Computed values

Compound  Space group  Method  Result  observed
NbV  Pm$\bar{3}$m, cubic  r²SCAN  convex hull distance ΔE$_{hull}$ 77 meV atom⁻¹; atomization energy per atom 5.52 eV per atom; electronic density of states at the Fermi level N(E$_F$) 1.57 per eV per atom; bare linear specific-heat coefficient γ$_b$ 7.40 mJ/(mol K²); ρ$_{calc}$ 7.44 g/cm^3  Nb0.5V0.5 (alloy, Im-3m): Sommerfeld coefficient 8.16 mJ/(mol K²)
Li$_6$Tl$_3$In  P2$_1$/m, monoclinic  r²SCAN  convex hull distance ΔE$_{hull}$ 18 meV atom⁻¹; atomization energy per atom 2.09 eV per atom; electronic density of states at the Fermi level N(E$_F$) 0.30 per eV per atom; bare linear specific-heat coefficient γ$_b$ 7.0 mJ/(mol K²); ρ$_{calc}$ 6.59 g/cm^3; SOC-corrected formation energy -0.309 eV per atom  -